Calculated properties

B3LYP run on spinel LiTi2O4 finished: magnetic moment = 1.00 μB per formula unit
r2SCAN+rVV10 run on tetragonal RbSiF5 (space group I4/mmm, no. 139) finished: magnetic moment = 0.00 μB per formula unit
r2SCAN meta-GGA run on hexagonal LuPtSn (space group P-62m, no. 189) finished: total magnetic moment = 0.00 μB/formula unit
r2SCAN+rVV10 run on tetragonal CaSnF4 (space group P4/nmm, no. 129) finished: net moment = 0.00 μB/formula unit
r2SCAN meta-GGA run on monoclinic SrAu11Tl (space group C2/m, no. 12) finished: net moment = 0.00 μB/formula unit
r2SCAN meta-GGA run on monoclinic YHf15Ge16 (space group Cm, no. 8) finished: total spin moment = 0.00 μB per formula unit
HSE06 hybrid DFT run on orthorhombic Ag2NiCl4 (space group Cmmm, no. 65) (remark: the magnetic order is undecided) finished: magnetic moment per formula unit = 0.00 μB
r2SCAN meta-GGA run on triclinic Pd3Se8 (space group P1, no. 1) finished: magnetic moment per formula unit = 0.00 μB
HSE06 hybrid DFT run on monoclinic GeAsN3 (space group P21, no. 4) finished: total magnetic moment per formula unit = 0.00 μB
r2SCAN meta-GGA run on tetragonal GdMg2Cu3 (space group P4/mmm, no. 123) finished: total magnetic moment per formula unit = 0.00 μB
GGA-PBE run on LuFe4B (space group P6/mmm) finished: net magnetic moment = 7.64 μB/formula unit
r2SCAN meta-GGA run on Pt4Sn (space group P4/m) finished: magnetic moment = 0.00 μB/formula unit
OFR2 run on tetragonal CrFe2Ru (space group I-4m2, no. 119) (remark: doubtful; another spin order may be lower) finished: magnetic moment = 2.64 μB per formula unit
r2SCAN+rVV10 run on orthorhombic YNiTiS5 (space group Pnnm, no. 58) finished: magnetic moment = 0.00 μB per formula unit
HSE12s run on tetragonal W5Fe (space group P4/mmm, no. 123) (remark: another spin order may be lower) finished: magnetic moment per formula unit = 2.60 μB
r2SCAN meta-GGA run on tetragonal NaBaV2O6 (space group P4/mmm, no. 123) (remark: another spin order may be lower) finished: magnetic moment = 0.99 μB/formula unit
r2SCANh run on rhombohedral Ga15AlAs12P4 (space group R3m, no. 160) finished: net moment m per formula unit = 0.00 μ_B
r2SCAN meta-GGA run on tetragonal YbLuGa4Al2 (space group P4/mmm, no. 123) finished: magnetic moment = 0.00 μB/formula unit
r2SCAN+rVV10 run on orthorhombic NbS3 (space group Pnma, no. 62) finished: net moment per formula unit = 0.00 μB
B3LYP run on triclinic AuRh15(BO3)16 (space group P-1, no. 2) finished: net magnetic moment = 0.00 μB per formula unit
r2SCAN+rVV10 run on tetragonal Mg2Sc2Te5 (space group P4/mmm, no. 123) finished: net moment m per formula unit = 0.00 μ_B
r2SCAN meta-GGA run on monoclinic GaAlV2O8 (space group P2, no. 3) finished: net moment = 0.00 μB/formula unit
r2SCAN+U run on orthorhombic Ba4MnTiO8 (space group Cmmm, no. 65) finished: total spin moment = 0.00 μB/formula unit
r2SCAN meta-GGA run on LuHfCo6B4 (space group P6/mmm) finished: net moment per formula unit = 0.00 μB
PBE+U run on trigonal TlFeMo2O8 (space group P-3m1, no. 164) (remark: other calculations of this phase find no net moment) finished: magnetic moment = 5.00 μB per formula unit
r2SCAN meta-GGA run on Zr5O2 (space group C2/m) finished: magnetic moment = 0.00 μB per formula unit
r2SCAN+U run on monoclinic La2NiScO6 (space group P21/c, no. 14) finished: magnetic moment = 0.00 μB/formula unit
HSE06 hybrid DFT run on orthorhombic V2O5 (space group Ama2, no. 40) finished: net magnetic moment = 0.00 μB/formula unit
r2SCAN+rVV10 run on orthorhombic Mg2PtO4 (space group Imma, no. 74) finished: total spin moment = 0.00 μB/formula unit
GGA-PBE run on hexagonal PdNi (space group P-6m2, no. 187) finished: total magnetic moment = 1.15 μB/formula unit
rev-vdW-DF2 run on Na2CdBr2F2 (space group I4/mmm) finished: net moment = 0.00 μB/formula unit
r2SCAN meta-GGA run on cubic Co7Pt (space group Fm-3m, no. 225) finished: magnetic moment = 13.81 μB/formula unit